Task: estimate the DFT-PBEsol result for Pb2Bi2O5 in P21/c, monoclinic.
Answer: unit cell volume 312.4 Å³ and number of atoms in the cell 18

Q: What does DFT-PBEsol give for baddeleyite-type NbNO?
A: The conventional cell volume is 126.5 Å³, the number of atoms in the cell is 12 and the volume per atom is 10.54 Å³.

Task: estimate the DFT-r2SCAN result for YSc2GaN in P4/mmm, tetragonal.
Answer: volume of the unit cell (5 atoms) 91.20 Å³

Q: What does DFT-r2SCAN give for Ba2Sr2Bi2O in I4/mmm, tetragonal?
A: The conventional cell volume is 492.8 Å³, the number of formula units Z is 2 and the volume per atom is 35.20 Å³.

Q: What does DFT-PBEsol give for PbGaAlS4 in P4/nbm, tetragonal?
A: The volume of the conventional unit cell (Z = 2) is 317.2 Å³.

Task: estimate the DFT-r2SCAN result for ordered InP0.5As0.5 in R-3m, rhombohedral.
Answer: volume of the conventional unit cell (hexagonal axes, 12 atoms) 262.0 Å³

Task: estimate the DFT-r2SCAN result for Nb5Cu2 in I4/mmm, tetragonal.
Answer: unit cell volume (14 atoms) 228.9 Å³

Q: What does DFT-r2SCAN give for Ti2TaMo5 in P42/mmc, tetragonal?
A: The cell volume V is 254.6 Å³, the number of formula units Z is 2 and the volume per atom is 15.91 Å³.